Al5NiLa3 (P-62m) by r2SCAN meta-GGA => number of 5d electrons per lanthanum atom in filled states 2.4, centroid of the occupied La 5d PDOS (EF = 0) -1.88 eV, number of 4f electrons per lanthanum atom in filled states 0.1, centroid of the occupied La 4f PDOS (EF = 0) -1.40 eV, number of 3d electrons per nickel atom in filled states 8.8, centroid of the occupied Ni 3d PDOS (EF = 0) -1.84 eV
Ra2YbPuO6 (Fm-3m) by r2SCAN+U => E_above_hull 0.0 meV per atom, volumetric mass density 9.68 g cm⁻³
GaNb(PO4)2(SO4) (Cc) by r2SCAN meta-GGA => ΔHf -2.22 eV atom⁻¹
Sn3Ge3Se5Te (P4mm), (001) in-plane biaxial strain of +0.8% by r2SCAN meta-GGA => elastic strain energy 1.295 meV per atom, average in-plane normal stress (+ tensile, − compressive) 1.078 GPa